orthorhombic CdHoCsTe3 (space group Cmcm, #63), cesium antisite on the cadmium site by HSE06 (remark: 4f levels left out) => donor level (0/+1) above Ev 0.54 eV, donor ionization energy (0/+1) 1.65 eV
amorphous HfO2, zinc replacing hafnium by HSE06 (remark: this method missed its lab check; a learned potential made the glass) => site-to-site standard deviation of the vertical transition level (-1 → -2) relative to the valence band maximum 0.28 eV
monoclinic Pt2Li2As (space group C2/c, #15) by r2SCAN => r2SCAN electron-phonon resistivity at room temperature in the lowest-resistivity direction 12.94 micro-ohm cm
monoclinic Ir2Fe3 (31-1) (space group C2/m, #12) by r2SCAN => surface formation energy 2.36 J m⁻²
AgCu2AlGeS5 (space group Cc), (110) surface by r2SCAN (remark: may be polar) => surface formation energy 0.52 J m⁻²
cubic NiRuHfSc (space group F-43m, #216) by PBEsol => softest optical mode frequency at q = 0 (negative if unstable) 147.7 cm⁻¹, e-ph coupling constant 0.288, average distance an electron travels between collisions at room temperature 8.601 nm
α-rubidium azide, electrons in the conduction band by HSE06+SOC => thermopower S with 1e+18 carriers/cm³ at 600 K -628 μV K⁻¹, thermopower S with 1e+19 carriers/cm³ at 600 K -430 μV K⁻¹, thermopower S with 1e+20 carriers/cm³ at 600 K -242 μV K⁻¹, thermopower S with 1e+21 carriers/cm³ at 600 K -117 μV K⁻¹
orthorhombic MnBa2Se3 (space group Cmcm, #63) by r2SCAN+rVV10 => max. atomic-sphere spin moment ms 4.17 μ_B
cubic Mg2Li2P3O9N (space group P2_13, #198), chlorine replacing oxygen, Wyckoff site 12b, x = 0.01, y = 0.89, z = 0.21, at equilibrium with the host's decomposition phases by r2SCAN with HSE06 band edges => ΔEf(q = +1) with the Fermi energy at the VBM -1.75 eV, ΔEf(q = 0) with the Fermi energy at the VBM 2.81 eV, ΔEf(q = -1) with the Fermi energy at the VBM 7.02 eV
hexagonal Cu3Sc3GeSi2 (space group P-62m, #189) by r2SCAN => plasma frequency along the a axis 1.8 eV, ħω_p,c 2.8 eV
BaMgZn2Br8 (space group P-3) by r2SCAN+rVV10 => energy above hull (E_hull) 44 meV per atom, cohesive energy (E_coh) 3.13 eV/atom, volumetric mass density 4.53 g/cm³
tetragonal Pt2YBa (space group P4/mmm, #123) by PET-MAD-S 1.6 (machine-learned potential) => elastic tensor component C44 18.68 GPa, Poisson's ratio (Hill) 0.330, longitudinal wave speed cL in a polycrystal 3.130 km/s, transverse sound velocity vt of the polycrystalline aggregate 1.577 km/s, Debye temperature from elastic constants 181.1 K
orthorhombic chromium thiobromide (CrSBr) (space group Pmmn, #59) by r2SCAN+rVV10 => volumetric mass density 4.09 g/cm³, formation energy with respect to competing phases -3 meV per atom, cohesive energy (E_coh) 3.84 eV/atom [experimental value: density = 4.148 g/cm³ (single crystal, 100 K, single-crystal XRD)]
monoclinic Co3K8O8 (space group C2/m, #12) by r2SCAN+U => saturation magnetization 0.33 T
rhombohedral barium zirconium borate (BaZr(BO3)2) (space group R-3c, #167) by HSE06 => ion-clamped dielectric constant 3.13, optical index n 1.77, optical anisotropy Δn 0.134, below-bandgap Fresnel reflectance 0.077, αel 13.0 Å³ per formula unit
amorphous Al30.5Sr11.9O57.6 by r2SCAN+rVV10 (remark: a learned potential made the glass; this method failed its lab check; its conductivities tend to be low) => κ at room temperature in the Allen-Feldman model 0.929 W m⁻¹ K⁻¹, thermal diffusivity (300 K) 0.428 mm²/s
La3Pd2Cu9 (space group Immm) by r2SCAN => average Bader volume per La atom 20.9 Å³, average Bader volume per Pd atom 19.2 Å³, average Bader volume per Cu atom 15.6 Å³
rhombohedral IGZO (ZnInGaO4) (space group R3m, #160), fluorine replacing oxygen, position 3a, x/a = 0, y/b = 0, z/c = 0.36 by HSE06 (remark: further charges may be stable) => donor level (0/+1) above Ev 3.00 eV, donor ionization energy (0/+1) 0.03 eV
tetragonal CoLa2RaS5 (space group I4/mcm, #140) by r2SCAN => valence-band separation Ev1 − Ev2 within the VBM spin channel 0.09 eV
triclinic V4P7O24 (space group P-1, #2) by r2SCAN+U => net spin moment 0.20 μB/atom
face-centered cubic Pd(110) deposited on tetragonal ZnSnP2(110) by r2SCAN+rVV10 (remark: this method failed a lab check: work of separation) => work of separation per unit area 3.48 J m⁻²
tetragonal AgPd2Ni (space group P4/mmm, #123) by r2SCAN => unscreened free-carrier plasma energy ħω_p 4.99 eV, lowest unscreened intraband plasma energy over electric-field directions 4.05 eV, −ε′/ε″ (633 nm) 0.64, solar absorptance of an opaque sample 30 %, VLT (10 nm film) 25 %, bandwidth of hyperbolic dispersion 0.00 eV
rhombohedral Ho4Ba3O9 (space group R32, #155) by r2SCAN => conduction-band effective mass parallel to the ab plane 1.1 m_0, me*[001] 0.59 m_0
HgAs2O6 (space group P-31m) by r2SCAN => volumetric mass density 7.16 g/cm³, formation energy with respect to competing phases -55 meV per atom, cohesive energy (E_coh) 3.72 eV/atom
tetragonal Al4InPt5 (space group P4/mmm, #123), cell parameters taken from Rh5InAl4 by r2SCAN+SOC => DOS near EF (about ±0.2 eV) 0.307 states/eV per atom
tetragonal Pd5Ni2 (space group I4/mmm, #139) by r2SCAN => volume per atom 13.8 Å³/atom
orthorhombic Ir2CaO6 (010) (space group Pnma, #62), terminated by a half-occupied layer of CaO2 over O by r2SCAN => scalar surface stress ½ Tr f (positive if tensile) 0.2 N/m
Bi2CrSbS6 (space group P21/c) by r2SCAN+rVV10 (remark: the magnetic order is undecided) => net spin moment 0.30 μB/atom
rutile germanium(IV) oxide (space group P4_2/mnm, #136), oxygen vacancy adjacent to antimony replacing germanium by HSE06 => Eb (Sb_{Ge} (q = +1) + V_{O} (q = +2) ⇌ (Sb_{Ge}-V_{O}) (q = +3), positive = bound) -1.47 eV, Eb (Sb_{Ge} (q = +1) + V_{O} (q = 0) ⇌ (Sb_{Ge}-V_{O}) (q = +1), positive = bound) 1.35 eV
HfTi3O8 (space group P-1) by r2SCAN => hole effective mass at 15 degrees from the direction perpendicular to the bc plane 1.1 m_0, hole effective mass at 15° from the b axis 2.4 m_0, effective mass of holes in the c direction 4.2 m_0
tetragonal In2SeS2 (space group I4_1md, #109) by r2SCAN and r2SCAN+rVV10 => wavenumber of the highest-lying longitudinal polar phonon 332 cm⁻¹
Zr2TiRh5 (space group Pbam) by r2SCAN => interband part of Im ε(ω) at a photon energy of 3 eV 22, interband part of Im ε(ω) at a photon energy of 5 eV 15